Simulation summary

DFT (r2SCAN) gives RbPtSi (space group Cmce) a color coordinate L* of 73, an a* (CIELAB colour) of 2, a b* value of 8 and a CIELAB chroma C* of 9. r2SCAN+rVV10 with HSE06 band edges gives an I41md NbP (101) contact on F-43m VFeSb (110) (remark: this method failed a lab check: a barrier's change between two metals on one substrate) an n-type barrier height of 0.58 eV and a p-type barrier height of 0.87 eV. DFT (r2SCAN) gives Ir5Sn7 (space group I4mm) an a-axis plasma energy of 2.9 eV and a ħω_p,c of 2.1 eV. hybrid DFT (HSE06) predicts that a Cu_{Mg} center in anti-La2O3-type Mg3Sb2 (2d site at (1/3, 2/3, 0.37)) has an ε(0/-1) − E_v of 0.00 eV and an E_c − ε(0/-1) of 0.62 eV.